DFT results

Sr2SeS (space group P4/mmm) by r2SCAN+rVV10 -> energy separation ΔE to the next valence band 0.00 eV
AuSbS2 (space group R-3m) by r2SCAN+rVV10 -> energy separation ΔE to the next valence band 1.51 eV
SrSn5Te6 (space group C2/m) by r2SCAN+rVV10 -> energy separation ΔE to the next valence band 0.17 eV
Cd4BeTe5 (space group I-4) by r2SCAN+rVV10 -> energy separation ΔE to the next valence band 0.00 eV
C15H18O5 (space group P2_1) by r2SCAN+rVV10 -> energy separation ΔE to the next valence band 0.00 eV
C13H10Br2N2O (space group C2/c) by r2SCAN+rVV10 -> energy separation ΔE to the next valence band 0.00 eV
KYTeS (space group R3m) by r2SCAN+rVV10 -> energy separation ΔE to the next valence band 0.00 eV
Hf2Pt2AlSb (space group I-42d) by r2SCAN -> energy separation ΔE to the next valence band 0.00 eV
C16H17NO3S (space group P-1) by r2SCAN+rVV10 -> energy separation ΔE to the next valence band 0.27 eV
Y2NBr2Cl (space group C2/m) by r2SCAN+rVV10 -> energy separation ΔE to the next valence band 0.39 eV
Ca4Bi6O13 (space group Amm2) by r2SCAN -> energy separation ΔE to the next valence band 0.24 eV
Rb3NbSe4 (space group I-43m) by r2SCAN+rVV10 -> energy separation ΔE to the next valence band 0.00 eV